Calculated properties

We ran r²SCAN+U on Ba$_{4}$LaO$_{15}$Ti$_{5}$ [No. 12] and found that its orbital-resolved DOS at E$_{F}$ for Ba 5d (eV⁻¹ per Ba atom) is 0.018, its orbital-resolved DOS at E$_{F}$ for La 5d (eV⁻¹ per La atom) is 0.024, its orbital-resolved DOS at E$_{F}$ for La 4f (eV⁻¹ per La atom) is 0.028, its orbital-resolved DOS at E$_{F}$ for Ti 3d (eV⁻¹ per Ti atom) is 0.63 and its orbital-resolved DOS at E$_{F}$ for O 2p (eV⁻¹ per O atom) is 0.013.